Compound & Space group & Theory & Magnetic polarization J [T] \\
\hline
Sr$_{6}$YCr(BO$_{3}$)$_{6}$ & R$\bar{3}$ & r²SCAN+U & 0.089 \\